First-principles data

Calculations on AlBO3 in C2/c with HSE06 hybrid DFT yield a calculated band gap of 6.93 eV.

Calculations on Rh$_{2}$Zr$_{3}$ in P4/mmm, #123 with r2SCAN meta-GGA (remark: metallic, and in good metals electrons carry most of the heat) yield a bulk over shear modulus of 3.31, a longitudinal sound speed of 4.92 km/s, a transverse sound speed of 2.28 km/s, a mean sound speed of 2.57 km/s, a Debye temperature of 288 K and a minimum lattice thermal conductivity of 0.75 W/(m K).